Computed values

Calculations on In₂Pt₂Sc (P6₃/mmc) with r2SCAN yield a bulk modulus of 114 GPa.

Calculations on CaSn (Cmcm) with PBEsol + SOC yield an electron–phonon mass-enhancement parameter λ of 0.40, a partial λ of the lowest three phonon branches relative to λ_tot of 40 %, a superconducting transition temperature of 0.21 K, a superconducting Tc from anisotropic theory of 0.23 K, a McMillan Tc of 0.25 K and an Allen–Dynes Tc of 0.25 K.

With WC, we obtain for a (001)-oriented surface of MnSbTi (P4/nmm) (12.1 Å thick film) a theoretical energy gap of 0.00 eV.

With PET-OMat-S (machine-learned potential), we obtain for V_C× (site 4 of 6) in C₃PbSi₂ (P3m1) (vs. pure elements, 36 atoms/cell) an energy of formation of 3.25 eV.

Calculations on N_Se in AsCsSe₂ (Pbca) (8c site (0.02, 0.63, 0.72), most favorable growth conditions for this defect) with r²SCAN+rVV10 with HSE06 band edges yield a formation energy at the VBM for charge state -1 of 3.42 eV.

With r2SCAN, we obtain for Al₂MgSe₄ (I-4) (remark: signs depend on the cell's orientation) a second-order NLO tensor element d14 of 9.28 pm/V and a second-order NLO tensor element d31 of -2.10 pm/V.

With HSE06, we obtain for BrF₆Rb (R-3m) (+3% biaxial (10-10) strain at constant perpendicular cell length) a min. optical phonon freq. at Γ (imag. as negative) of 17.78 cm⁻¹.

With r2SCAN, we obtain for LaP₃Zn₃ (P6₃/mmc) a nearest-neighbour Zn–P distance of 2.34 angstrom and a nearest-neighbour La–P distance of 2.96 angstrom.

Calculations on Ag₂HgS₃SiTe (Cm) with HSE06 + SOC yield a 600 K thermoelectric power (TEP) without doping of -522 μV/K and a 900 K thermoelectric power (TEP) without doping of -356 μV/K.

Calculations on BiLiNaRb (R3m) with r²SCAN+rVV10 yield an atomic volume of 36.7 Å3/atom.

With PBEsol, we obtain for Cd₄GeS₅ (I4/mmm) an atomic volume of 19.5 Å3/atom.

With r2SCAN, we obtain for Gd₂O₇Si₂ (P2₁/c) a nearest-neighbour Si–O distance of 1.62 angstrom and a nearest-neighbour Gd–O distance of 2.29 angstrom.